Calculated properties

| crystal | functional | remark | static relative permittivity |
|---|---|---|---|
| amorphous Si–Al–B–O–N (27.4 at.% Si, 6.2 at.% Al, 5 at.% B, 41.2 at.% O and 20.3 at.% N) | r²SCAN | a learned potential made the glass | 5.915 |
| amorphous GeTeSe (atomic ratio Ge:Te:Se = 24:14:62) | r²SCAN | a learned potential made the glass | 9.616 |
| amorphous Mg–Al–Si–O (14.5 at.% Mg, 13.3 at.% Al, 12.5 at.% Si and 59.6 at.% O) | r²SCAN | a learned potential made the glass | 7.665 |
| amorphous Si–Al–O–N (27.7 at.% Si, 14.3 at.% Al, 20.3 at.% O and 37.7 at.% N) | r²SCAN | a learned potential made the glass | 8.428 |
| amorphous Hf50Mg50 oxide | r²SCAN | a learned potential made the glass | 15.892 |
| amorphous Al–P–Si–O (27.3 at.% Al, 5.9 at.% P, 3.7 at.% Si and 63.1 at.% O) | r²SCAN | a learned potential made the glass | 6.651 |
| amorphous Al50La30Y13Ti7 oxide | r²SCAN | a learned potential made the glass | 15.924 |